Computed values

formula, symmetry, system, theory, remark, result
cubic ceria, -, electron carriers, PBEsol on HSE06 bands+SOC, "At their thermal speed the carriers would travel less than 0.5 nm between collisions, so transport in bands, which the calculation assumes, doesn't hold", total DOS mass md* at T = 300 K 17 m_0; 300 K effective density of states of the band 170 ×10¹⁹ per cm³; modeled Seebeck coefficient at a carrier concentration of 1 × 10¹⁸ cm⁻³ and 300 K -820 μV/K; modelled peak thermoelectric power factor at 300 K 21 μW/(cm K²); electronic part of the relative permittivity (εel) 5.90; static relative permittivity 28.2
cubic Mg3CdS4, P-43m, at a temperature of 300 K, r2SCAN, -, median MFP of heat-carrying phonons 95 nm; median speed of heat-carrying phonons 2.9 km/s; thermal-conductivity-weighted median phonon lifetime 37 ps
rhombohedral Ni2FeSbO6, R3, -, PBE0, -, maximum on-site magnetic moment 4.00 μ_B; magnetization 0.56 T; E(lowest non-FM order) − E(FM) -36 meV per magnetic atom
monoclinic In2Ge3N4, P21/m, -, r2SCAN, -, formation energy from the elements -0.1 eV per atom
hexagonal W3MoTe2Se6, P-6m2, -, r2SCAN+rVV10, -, E above hull 45 meV/atom; E_coh per atom 4.86 eV per atom; ρ_calc 8.73 g cm⁻³; energy of formation including the spin-orbit interaction -0.472 eV per atom
monoclinic Ca3Rh2Ge4, C2/m, -, r2SCAN, -, elastic modulus c46 1.2 GPa
Li3Mg2BrO6, C2/m, -, HSE06, -, calculated lowest direct bandgap 3.55 eV; calculated Eg (with SOC) 3.39 eV
monoclinic Sr2CuSn3, Cm, -, PBEsol, -, lowest ω_opt(Γ) (< 0 if imaginary) 53.64 cm⁻¹; e-ph coupling constant 0.748; electron MFP at 300 K 2.943 nm